{"compound": "Pd (110) on top of SrPd2 (110), coincidence cell 3", "method": "r2SCAN+rVV10", "separation work [J m⁻²]": 3.49, "shortest interatomic distance across the interface [angstrom]": 2.68, "work function of Pd minus that of SrPd2 [eV]": 1.01}
{"compound": "InAlO3", "space_group": "P63/mmc", "method": "r2SCAN, at 300 K with vibrations", "mean atomic volume at T = 300 K (r²SCAN, lattice vibrations included) [Å³ per atom]": 10.97}
{"compound": "Fe3Ni2Pd", "space_group": "Cmmm", "method": "r²SCAN", "Ni atomic magnetic moment μ(Ni) [Bohr magnetons]": 0.79, "Pd atomic magnetic moment μ(Pd) [Bohr magnetons]": 0.34}
{"compound": "stannite-type Cu2HgSnTe4", "system": "CB electrons", "method": "r2SCAN with spin–orbit coupling", "remark": "The undoped crystal's own electrons and holes change the coefficient by 10 μV/K or more up to 10¹⁹ per cm³ at 300 K, up to 10²⁰ at 600 K and up to 10²⁰ at 900 K, and the second set's often at heavier doping and lower temperature too. Those values hang on the overlap, and on giving electrons and holes the same relaxation time. r2SCAN can close a real gap. HSE06 gives these bands a gap of 0.19 eV", "absolute Seebeck coefficient S(T = 600 K) at doping level N = 1e+18 cm⁻³ [μV K⁻¹]": -20, "absolute Seebeck coefficient S(T = 600 K) at doping level N = 1e+19 cm⁻³ [μV K⁻¹]": -25, "absolute Seebeck coefficient S(T = 600 K) at doping level N = 1e+20 cm⁻³ [μV K⁻¹]": -60, "absolute Seebeck coefficient S(T = 600 K) at doping level N = 1e+21 cm⁻³ [μV K⁻¹]": -36}
{"compound": "WTiSi3C5", "space_group": "P3m1", "system": "neutral C vacancy (next to 3 Si and 1 W), 40-atom cell, from the pure elements", "method": "HSE06", "remark": "doubtful: it includes the strain energy of another functional's geometry", "E_f [eV]": 1.59}
{"compound": "digallium pentatelluride", "space_group": "Cmc2_1", "method": "r2SCAN+rVV10", "mean net atomic charge of Ga from Bader analysis [e]": 0.69, "mean net atomic charge of Te from Bader analysis [e]": -0.27}
{"compound": "Sc4Ru3Cu", "space_group": "P4/mmm", "method": "r²SCAN", "remark": "metallic, and in good metals electrons carry most of the heat", "bulk-to-shear modulus ratio": 2.30, "P-wave velocity V_P [km/s]": 5.58, "transverse elastic wave velocity v_t [km/s]": 2.93, "Debye velocity [km/s]": 3.28, "Θ_D [K]": 384, "glass limit of κ_lat [W m-1 K-1]": 0.99}
{"compound": "B2 ruthenium monoaluminide", "space_group": "Pm-3m", "method": "rev-vdW-DF2", "N(E) within ~0.4 eV of E_F [states/eV per atom]": 0.752}
{"compound": "YSc5N6", "space_group": "C2/m", "system": "S_{N} center, Wyckoff position 4i (0.26, 0, 0.74)", "method": "HSE06", "remark": "further charges may be stable", "charge-state transition level (0/+) referenced to the VBM [eV]": 0.95, "charge-state transition level (0/+) under the CBM [eV]": 0.00}
{"compound": "Cd2GeTe4", "space_group": "I-4", "method": "HSE06+D3", "K_HSE06 [GPa]": 36, "shear modulus calculated with the HSE06 hybrid functional [GPa]": 19, "Young's modulus calculated with HSE06 [GPa]": 47, "Debye velocity [km/s]": 1.93, "G_min [GPa]": 10.1}
{"compound": "YSbO4", "space_group": "I4_1/amd", "method": "r2SCANh", "theoretical minimum direct band gap [eV]": 4.150}
{"compound": "ZrCoPt2(100) surface", "space_group": "I4/mmm", "system": "3.9 Å thick film", "method": "r²SCAN", "surface energy per unit area [J m⁻²]": 2.25}